Computed values

[PET-OMat-S (machine-learned potential)] Ag4Al (Cmmm): conventional cell volume = 188.1 Å³, number of formula units Z = 2
[r2SCANh] BeHgGe2As4 (I-4): cell volume V (Z = 2) = 356.0 Å³, volume per atom = 22.25 Å³
[PET-MAD-S 1.6 (machine-learned potential)] ScCuAl4Ge2 (R-3m): conventional cell volume (hexagonal axes) = 429.7 Å³, number of formula units Z = 3
[HISS] CrNi5 (Cmmm) (remark: doubtful): unit cell volume = 156.0 Å³, number of formula units Z = 2
[PET-OMat-S (machine-learned potential)] Li7NbO6 (R3): unit cell volume (hexagonal axes) = 398.4 Å³, number of formula units Z = 3
[r2SCAN+rVV10] P15H (P-1): cell volume = 658.9 Å³, number of formula units Z = 2, volume per atom = 20.59 Å³
[DFT-PBEsol] Zr2TiNi (P4/mmm): cell volume V = 70.20 Å³, number of formula units Z = 1
[PBE+D3(BJ)] In2SeS (P-6m2): volume of the conventional unit cell = 222.1 Å³, number of atoms in the cell = 8
[DFT-PBEsol] Mg2HfGeO6 (R3): cell volume V (hexagonal axes, Z = 3) = 316.8 Å³
[DFT-r2SCAN] CaNi2In5 (Immm): cell volume (Z = 2) = 343.7 Å³
[HISS+SOC] MgGeP2 (I-42d): volume of the unit cell (16 atoms) = 347.7 Å³
[HISS] Rb2IBrF2 (Cmcm): cell volume V = 693.1 Å³, number of formula units Z = 4
[DFT-PBE] BaSrGa8 (C2/m): cell volume = 454.6 Å³, number of formula units Z = 2
[rSCAN] MgTaIr2 (Fm-3m): volume of the unit cell = 248.1 Å³, number of formula units Z = 4, volume per atom = 15.51 Å³
[MACE-MPA-0 (machine-learned potential)] CdZrN2 (R-3m): unit-cell volume (hexagonal axes) = 159.2 Å³, number of atoms in the cell = 12
[DFT-r2SCAN] BaCaSn (Pnma): volume of the unit cell (12 atoms) = 457.8 Å³